Simulation summary

Ag on Ag(100), at 345 K and 100 ML/s by PBE -> E_diff (terrace) 0.434 eV, step-descent barrier 0.500 eV